Computed values

At the r2SCAN level, the (001) surface of IrBa4O7 (space group P-1, no. 2) (remark: on (001), C next to Ba, H to O) shows a dissociative adsorption barrier of gas-phase CH4 with the functional used in this calculation of 0.43 eV, an activation barrier Ea for CH4(ads) dissociation with the exchange-correlation functional employed of 0.63 eV, a transition-state energy for CH4 dissociation with the trial's functional of 0.43 eV and a dissociative adsorption energy of CH4 (adjacent fragments) with the functional used in this run of 0.28 eV.